Simulation summary

SrInGaO4 [Imma, orthorhombic] / HSE06 hybrid DFT / unit cell volume: 386.7 Å³ / number of atoms in the cell: 28 / volume per atom: 13.81 Å³
TiCo2Be [Fm-3m, cubic] / DFT (PBEsol) / cell volume (Z = 4): 167.7 Å³ / volume per atom: 10.48 Å³
Cs2PbCdF6 [Fm-3m] / DFT (PBE) / unit cell volume: 844.0 Å³ / number of atoms in the cell: 40
VCrFeSb3 [R3c, rhombohedral] / r2SCAN meta-GGA / unit cell volume (hexagonal axes): 745.6 Å³ / number of atoms in the cell: 36
arsenic monofluoride [P2_1, monoclinic] / r²SCAN+rVV10 / volume of the conventional unit cell: 1321 Å³ / number of formula units Z: 36
Al3BS6 [P1, triclinic] / HSE06 hybrid DFT / unit cell volume: 194.0 Å³ / number of atoms in the cell: 10 / volume per atom: 19.40 Å³
InAsS [Pnma, orthorhombic] / r²SCAN+rVV10 / volume of the unit cell: 296.0 Å³ / number of atoms in the cell: 12 / volume per atom: 24.67 Å³
CaTiF5 [Immm, orthorhombic] / DFT (PBEsol) (remark: not the ground state; doubtful: it relaxed to a cell whose proportions differ from the given one's by over 8%) / volume of the unit cell (14 atoms): 212.5 Å³
InGa3SbAs3 [Pm, monoclinic] / DFT (PBEsol) / unit-cell volume: 203.3 Å³ / number of formula units Z: 1
chromium tantalate [I4_1md, tetragonal] / r2SCAN meta-GGA / volume of the conventional unit cell (Z = 4): 260.6 Å³
silver indium selenide [P4/nmm, tetragonal] / DFT (PBEsol) / volume of the unit cell: 175.0 Å³ / number of formula units Z: 2
BaCdGa4O8 [Imm2, orthorhombic] / HSEsol / cell volume: 373.2 Å³ / number of formula units Z: 2
M-yttrium niobate / DFT (PBE) / volume of the unit cell: 302.2 Å³ / number of atoms in the cell: 24 / volume per atom: 12.59 Å³
Cu3Au-type PdCu3 / DFT-LDA / unit cell volume (4 atoms): 47.35 Å³ / volume per atom: 11.84 Å³
Zn2STe [P3m1, trigonal] / HSE06 hybrid DFT / volume of the unit cell: 291.6 Å³ / number of formula units Z: 3
Cu5SeS4 [C2/m] / r²SCAN+rVV10 / unit-cell volume: 1372 Å³ / number of formula units Z: 8